Simulation summary

MgZn3Te4 [P-43m]; r2SCAN; formation energy -0.7 eV per atom